PBE run on double perovskite BYNO finished: conventional cell volume (Z = 4) = 614.9 Å³
MACE-MPA-0 (machine-learned potential) run on cubic Li3BIn (No. 221) finished: conventional cell volume = 81.61 Å³, number of formula units Z = 1, volume per atom = 16.32 Å³